First-principles data

We ran PBEsol on trigonal V2C in P-3m1 and found that its conventional cell volume (3 atoms) is 31.71 Å³.

When YCuOS in P-6m2 is calculated with SevenNet-l3i5 (machine-learned potential), the cell volume V (Z = 1) is 85.06 Å³.

When Au4Cu in I4/mmm is calculated with PET-MAD-S 1.6 (machine-learned potential), the unit cell volume is 165.5 Å³ and the number of atoms in the cell is 10.

When orthorhombic Hf2NbRe3 in Amm2 is calculated with r2SCAN, the volume of the conventional unit cell is 426.0 Å³, the number of atoms in the cell is 24 and the volume per atom is 17.75 Å³.

When tetragonal Sc3Cu2 in P4/mmm is calculated with PBEsol, the unit cell volume (10 atoms) is 180.1 Å³ and the volume per atom is 18.01 Å³.

We ran GFN1-xTB (tight binding) on hexagonal Si5C in P-6m2 and found that its unit cell volume (12 atoms) is 219.1 Å³.

When monoclinic Sn5S2Se3 in C2/m is calculated with r2SCAN, the cell volume is 522.5 Å³ and the number of formula units Z is 2.

We ran r2SCAN on monoclinic Sc2Cr2Si2C in C2/m and found that its cell volume is 203.0 Å³ and its number of atoms in the cell is 14.

When TaCo3Al2 in P4/mmm is calculated with HSE06, the cell volume is 71.85 Å³, the number of formula units Z is 1 and the volume per atom is 11.98 Å³.

When NH4KC2O4·H2O in P-1 is calculated with r²SCAN+rVV10, the unit-cell volume is 290.7 Å³, the number of atoms in the cell is 30 and the volume per atom is 9.690 Å³.

We ran r²SCAN+rVV10 on orthorhombic B3N in Cmmm and found that its cell volume V is 234.9 Å³ and its number of formula units Z is 4.

When tetragonal Ba2TiZrO6 in P4/mmm is calculated with rigid-ion Morse (force field), the unit cell volume is 138.5 Å³ and the number of atoms in the cell is 10.

When orthorhombic HfTi2N in Cmmm is calculated with r2SCAN, the conventional cell volume (8 atoms) is 118.5 Å³.

When hexagonal RuZn2Al6 in P-62m is calculated with r²SCAN+SOC, the volume of the unit cell (Z = 1) is 136.3 Å³ and the volume per atom is 15.15 Å³.

When VAsO4F in P2/c is calculated with r²SCAN+U+rVV10, the unit-cell volume (Z = 4) is 270.2 Å³ and the volume per atom is 9.650 Å³.

When tetragonal Fe2IrAl3 in P4/mmm is calculated with r2SCAN, the unit-cell volume is 73.08 Å³ and the number of atoms in the cell is 6.

When Zr3IrCoNiAl3 in P-6 is calculated with TPSS, the unit cell volume (Z = 1) is 145.6 Å³ and the volume per atom is 16.17 Å³.

We ran PBE on tetragonal Li4Rh2ZnPb in I-42d and found that its unit cell volume (Z = 4) is 480.3 Å³.

We ran r²SCAN+rVV10 on tetragonal BaZnGa2Al in I-4m2 and found that its unit cell volume (Z = 2) is 217.9 Å³ and its volume per atom is 21.79 Å³.

We ran rVV10 on MnSiO3 in Pmma (remark: not the ground state) and found that its unit-cell volume (Z = 2) is 122.0 Å³.

When triclinic Sn2Si3C4Ge in P1 is calculated with PET-OMat-S+D3(BJ) (machine-learned potential), the cell volume is 139.8 Å³, the number of formula units Z is 1 and the volume per atom is 13.98 Å³.

When monoclinic LuNbSe4 in C2/c is calculated with r²SCAN+SOC, the volume of the unit cell is 580.0 Å³, the number of formula units Z is 4 and the volume per atom is 24.17 Å³.

We ran PBEsol on Zr2PtGe in P21/m and found that its cell volume V is 151.2 Å³ and its number of formula units Z is 2.

We ran PET-OMAD-S (machine-learned potential) on orthorhombic Sr3Pd3Ga2Sn in Amm2 and found that its conventional cell volume (18 atoms) is 399.0 Å³.